Task: estimate the GGA-PBEsol result for Be₂Hf (P6/mmm).
Answer: conventional cell volume 38.51 Å³, number of atoms in the cell 3 and volume per atom 12.84 Å³

Q: What does PBE+D3(BJ) give for corundum-type Ga₂O₃?
A: The conventional cell volume (hexagonal axes, Z = 6) is 303.2 Å³.

Q: What does r²SCAN give for Sc₆SbS₄ (Cmcm)?
A: The conventional cell volume (Z = 4) is 852.7 Å³.

Q: What does r²SCAN+rVV10 give for SrSiS₃ (Cmce)?
A: The conventional cell volume (40 atoms) is 1022 Å³.

Q: What does GGA-PBE give for MgAu₃ (P6₃/mmc)?
A: The conventional cell volume is 142.0 Å³, the number of formula units Z is 2 and the volume per atom is 17.75 Å³.

Q: What does PET-OMAD-S (machine-learned potential) give for Hg₂O (Pn-3m)?
A: The conventional cell volume (6 atoms) is 131.9 Å³.

Q: What does r²SCAN+rVV10 give for GeSb₂Se₄ (R-3m)?
A: The conventional cell volume (hexagonal axes) is 538.4 Å³ and the number of atoms in the cell is 21.

Task: estimate the SevenNet-0 (machine-learned potential) result for Ac₂NOCl (I-4m2).
Answer: conventional cell volume 237.0 Å³ and number of formula units Z 2

Task: estimate the GGA-PBEsol result for Nb₄TiC₄ (I4/m).
Answer: conventional cell volume 215.5 Å³ and number of atoms in the cell 18

Q: What does r²SCAN give for TiH₄As₂O₉ (I4)?
A: The conventional cell volume is 682.9 Å³ and the number of atoms in the cell is 64.

Q: What does GGA-PBEsol give for Nb₃RuMo₄ (P4/mmm)?
A: The conventional cell volume (Z = 1) is 127.0 Å³.

Q: What does GGA-PBE give for Ti₄FePb₂ (I4/mcm)?
A: The conventional cell volume (28 atoms) is 555.0 Å³.